Calculated properties

Q: What does r²SCAN+rVV10 give for Ag2TeS3 (Cc, monoclinic)?
A: The unit-cell volume is 541.7 Å³ and the number of formula units Z is 4.

Task: estimate the PET-OMATPES (a learned potential that was trained on r²SCAN), at its own relaxed structure and not DFT's result for MoPt (Pmma, orthorhombic).
Answer: unit-cell volume (Z = 2) 60.64 Å³

Q: What does r²SCAN+U give for BaGa3Cr9O19 (P6_3mc, hexagonal)?
A: The unit-cell volume (64 atoms) is 670.7 Å³.

Task: estimate the MACE-MPA-0+D3(BJ) (machine-learned potential) result for CaSc2HfO6 (P4/mmm, tetragonal).
Answer: unit-cell volume (10 atoms) 124.7 Å³ and volume per atom 12.47 Å³

Q: What does r2SCAN meta-GGA give for HgIn4Sb4Te (R3m, rhombohedral)?
A: The unit-cell volume (hexagonal axes, 30 atoms) is 1061 Å³.

Q: What does r2SCAN meta-GGA give for Mg2SnSe3 (C2/c, monoclinic)?
A: The unit-cell volume is 553.7 Å³, the number of formula units Z is 4 and the volume per atom is 23.07 Å³.

Q: What does DFT-LDA give for KLaSn2O6 (I-42m, tetragonal)?
A: The unit-cell volume (Z = 2) is 255.6 Å³ and the volume per atom is 12.78 Å³.

Q: What does r2SCAN meta-GGA give for Ba2Mg(PO4)2 (P21/c)?
A: The unit-cell volume (52 atoms) is 761.8 Å³.

Q: What does r²SCAN+U give for Cu2ZnMn(AsO4)2 (P-1, triclinic)?
A: The unit-cell volume is 340.8 Å³ and the number of formula units Z is 2.

Task: estimate the GGA-PBE result for Ga4P3Bi (P-4m2).
Answer: unit-cell volume (8 atoms) 188.3 Å³ and volume per atom 23.53 Å³

Q: What does r2SCAN meta-GGA give for Li2PbO2 (C2/m)?
A: The unit-cell volume is 566.0 Å³, the number of formula units Z is 8 and the volume per atom is 14.15 Å³.

Q: What does r2SCAN meta-GGA give for BaCaSi (Pnma)?
A: The unit-cell volume is 396.8 Å³ and the number of formula units Z is 4.